DFT results

- cubic NiFe in #221: DFT (PBE) volume of the conventional unit cell (Z = 1) 23.24 Å³, volume per atom 11.62 Å³
- rhombohedral ordered Si0.5Ge0.5 in #160: MACE-MPA-0 (machine-learned potential) unit cell volume (hexagonal axes) 522.4 Å³, number of atoms in the cell 24
- ThSn2O4 in I4/mmm: r2SCAN meta-GGA cell volume V (Z = 2) 236.2 Å³
- hexagonal Co3Be4B3 in #186: DFT (PBE) volume of the unit cell (Z = 2) 160.6 Å³
- In5GaN4Sb2 in Pmm2: PET-MAD-S 1.6 (machine-learned potential) cell volume V 240.8 Å³, number of formula units Z 1, volume per atom 20.07 Å³
- monoclinic VOF3 in #14: r²SCAN+rVV10 volume of the unit cell 254.8 Å³, number of formula units Z 4
- tetragonal YScAu in #107: AM05 cell volume V (Z = 2) 140.0 Å³, volume per atom 23.34 Å³
- sodium β-alumina (NaAl11O17): rev-vdW-DF2 volume of the conventional unit cell (Z = 2) 624.1 Å³, volume per atom 10.76 Å³
- orthorhombic PdSi4 in #68: DFT (PBEsol) cell volume 300.3 Å³, number of atoms in the cell 20, volume per atom 15.02 Å³
- tetragonal Ta2MoO6 in #136: r2SCAN meta-GGA unit cell volume 208.4 Å³, number of atoms in the cell 18
- monoclinic AuSnBi in #5: TM unit cell volume (Z = 4) 314.0 Å³, volume per atom 26.17 Å³
- triclinic Au2Al2Se3S in #1: DFT (PBEsol) cell volume 165.5 Å³, number of formula units Z 1
- triclinic KNpH2F8 in #2: r²SCAN+rVV10 conventional cell volume 167.0 Å³, number of formula units Z 1
- rhombohedral Ti2FeZn3 in #166: DFT (PBEsol) (remark: doubtful) volume of the unit cell (hexagonal axes) 249.0 Å³, number of atoms in the cell 18
- monoclinic MgPtMoO6 in #11: r2SCAN meta-GGA volume of the unit cell 876.2 Å³, number of atoms in the cell 72
- 3C-Ag: vdW-DF-cx conventional cell volume 67.16 Å³, number of atoms in the cell 4
- tetragonal Gd2Ag2Pb in #127: PBE+U cell volume V (Z = 2) 256.0 Å³
- tetragonal Y2ZrP3 in #139: r2SCAN meta-GGA unit-cell volume (Z = 2) 254.6 Å³
- tetragonal WCSi in #107: revPBE cell volume V 74.72 Å³, number of formula units Z 2
- α-SrSiO3 in #15: rigid-ion Morse (force field) unit-cell volume (60 atoms) 922.7 Å³, volume per atom 15.38 Å³
- tetragonal Na3LiMg2Zn2F12 in #142: r2SCAN meta-GGA unit cell volume (160 atoms) 1946 Å³
- orthorhombic LiInF4 in #65: PET-MAD-S 1.6 (machine-learned potential) unit-cell volume 144.8 Å³, number of atoms in the cell 12
- trigonal Al3B5N8 in #156: PBE+D3(BJ) unit cell volume 160.3 Å³, number of atoms in the cell 16
- 3R-NbSe2: vdW-DF3-opt2 cell volume (hexagonal axes, Z = 3) 194.8 Å³
- tetragonal Ba2Sr2ZnAu in #115: WC conventional cell volume 220.5 Å³, number of formula units Z 1
- Na2NiMn4Cl13 in P-1: r²SCAN+U unit-cell volume (Z = 2) 972.0 Å³, volume per atom 24.30 Å³
- trigonal ordered Cd0.5Zn0.5O in #156: r2SCAN meta-GGA unit cell volume (4 atoms) 55.64 Å³
- Si3Ge2C3 in Fmm2: WC unit cell volume (Z = 4) 423.4 Å³
- tetragonal Cd4SnS3Te2 in #107: DFT-LDA unit cell volume (Z = 2) 460.8 Å³
- rhombohedral In2S3 in #167: HSEsol volume of the unit cell (hexagonal axes, Z = 6) 646.2 Å³
- orthorhombic BaAgGa3 in #42: MACE-MPA-0 (machine-learned potential) unit cell volume (Z = 4) 472.9 Å³
- In5Ga2As7 in I-4m2: HSE06 hybrid DFT cell volume V (Z = 2) 751.6 Å³